[r²SCAN] CoRhAl₂ (P4/mmm): ε″ (interband, 3 eV) = 9.4, ε″ (interband, 5 eV) = 6.7
[r²SCAN] Ca₂Au₅Ge₂ (P4/mmm): ε″ (interband, 0.5 eV) = 41, ε″ (interband, 0.75 eV) = 56, ε″ (interband, 1 eV) = 36, ε″ (interband, 1.25 eV) = 28, ε″ (interband, 1.5 eV) = 20, ε″ (interband, 2 eV) = 14
[r²SCAN] La₂AuIn₂ (C2/m): ε″ (interband, 3 eV) = 8.4, ε″ (interband, 5 eV) = 7.5
[r²SCAN] NbWCrMn (F4̄3m): ε″ (interband, 0.5 eV) = 81, ε″ (interband, 0.75 eV) = 38, ε″ (interband, 1 eV) = 34, ε″ (interband, 1.25 eV) = 49, ε″ (interband, 1.5 eV) = 64, ε″ (interband, 2 eV) = 41
[r²SCAN] Y₃Pd₂₀P₆ (Fm3̄m): ε″ (interband, 0.5 eV) = 44, ε″ (interband, 0.75 eV) = 47, ε″ (interband, 1 eV) = 41, ε″ (interband, 1.25 eV) = 26, ε″ (interband, 1.5 eV) = 23, ε″ (interband, 2 eV) = 14
[r²SCAN] Y₂RhSi (Amm2): ε″ (interband, 0.5 eV) = 63, ε″ (interband, 0.75 eV) = 42, ε″ (interband, 1 eV) = 35, ε″ (interband, 1.25 eV) = 36, ε″ (interband, 1.5 eV) = 30, ε″ (interband, 2 eV) = 17
[r²SCAN] Co₂NiPtN (P4/mmm): ε″ (interband, 0.5 eV) = 58, ε″ (interband, 0.75 eV) = 46, ε″ (interband, 1 eV) = 33, ε″ (interband, 1.25 eV) = 31, ε″ (interband, 1.5 eV) = 32, ε″ (interband, 2 eV) = 24
[r²SCAN] SrNiSi (P2₁3): ε″ (interband, 3 eV) = 6.8, ε″ (interband, 5 eV) = 5.2
[r²SCAN] Ca₂AgGaN (P2₁/m): ε″ (interband, 3 eV) = 5.4, ε″ (interband, 5 eV) = 4.8
[r²SCAN] TiPd₃In₂ (P4/mmm): ε″ (interband, 0.5 eV) = 24, ε″ (interband, 0.75 eV) = 20, ε″ (interband, 1 eV) = 36, ε″ (interband, 1.25 eV) = 51, ε″ (interband, 1.5 eV) = 36, ε″ (interband, 2 eV) = 17
[r²SCAN] BaIr₂ (P6/mmm): ε″ (interband, 3 eV) = 12, ε″ (interband, 5 eV) = 7.5
[r2SCAN+rVV10] VSeS (R3̄m): ε″ (interband, 0.5 eV) = 20, ε″ (interband, 0.75 eV) = 17, ε″ (interband, 1 eV) = 23, ε″ (interband, 1.25 eV) = 18, ε″ (interband, 1.5 eV) = 13, ε″ (interband, 2 eV) = 14